Computed values

| crystal | symmetry | case | functional | remark | result |
|---|---|---|---|---|---|
| orthorhombic Co1 H5 Li1 Rb1 | Pmmm, no. 47 | - | r2SCAN | - | volume 11.4 Å³/atom |
| monoclinic Nb2 O12 Pt3 Rb2 | C2/m, no. 12 | - | r2SCAN+rVV10 | - | theoretical band gap 2.21 eV |
| cubic In1 Rh2 Ti1 | Fm-3m, no. 225 | - | rev-vdW-DF2 | doubtful: it includes the strain energy of another functional's geometry | energy of formation -0.61 eV/atom |
| trigonal C1 Hf1 N2 Zr2 | P-3m1, no. 164 | with the lattice vectors of HfNb₂CN₂ | PBEsol | - | theoretical band gap 0.00 eV |
| trigonal Ca1 H1 In1 Sn1 | P3m1, no. 156 | - | HSE06 | - | theoretical least direct gap 1.52 eV |
| rhombohedral lutetium fluoride (LuF₃) | R-3, no. 148 | - | PBE | - | theoretical band gap 6.37 eV |
| Zr3Pd | Pm-3n | - | PBE | - | net moment 0.00 μB/atom |
| 1T-SnSSe | - | biaxial ε_∥ = +3%, (0001) plane | SevenNet-l3i5+D3(BJ) (machine-learned potential) | - | lowest optical phonon at the zone centre (negative if imaginary) 114.6 cm⁻¹ |
| monoclinic In1 Ir1 S3 | P2₁/c, no. 14 | - | r2SCAN | - | energy of formation -0.56 eV/atom |
| tetragonal tantalum oxytrifluoride (TaOF₃) | I4/m, no. 87 | - | r2SCAN+rVV10 | - | density 6.40 g/cm³; energy above competing phases 121 meV/atom; cohesive energy 6.09 eV/atom |
| rhombohedral ordered Mg₀.₅Zn₀.₅O | R-3m, no. 166 | - | r2SCAN | - | density 5.31 g/cm³; energy above competing phases 50 meV/atom; cohesive energy 4.47 eV/atom |
| TaV3Re4 | Im-3m | - | r2SCAN | - | shear modulus 157 GPa; Young's modulus 401 GPa |
| cubic La1 Li2 Sb1 | Fm-3m, no. 225 | - | isotropic Eliashberg theory in PBEsol | - | superconducting temperature by isotropic Eliashberg theory 0.5 K |
| triclinic Ni1 O10 U3 | P-1, no. 2 | - | r2SCAN+U | - | spin polarisation of a current along its best direction 0.0 %; largest altermagnetic splitting 0.00 eV; mean altermagnetic splitting 0.000 eV |
| orthorhombic B4 N4 Ti5 W3 | Amm2, no. 38 | - | r2SCAN | - | bulk modulus 303 GPa |
| monoclinic barium orthotitanate (Ba₂TiO₄) | P2₁/c, no. 14 | - | r2SCANh | - | theoretical band gap 5.62 eV |